{"compound": "tetragonal perovskite BTO", "system": "barium-site tungsten", "method": "DD-RSH-CAM", "remark": "By its imaginary polar vibration the perfect crystal would distort at 0 K, and these numbers are for the undistorted form", "average phonon energy for hole capture in charge state +3 [meV]": 77, "photoluminescence linewidth at room temperature for recombination of a valence-band hole with the defect in charge state +3 [eV]": 0.74}
{"compound": "Al7BN8", "space_group": "Cm", "system": "interstitial As", "method": "DD-RSH-CAM", "average phonon energy for hole capture in charge state 0 [meV]": 63, "vertical emission energy for radiative hole capture by the 0 state [eV]": 2.09}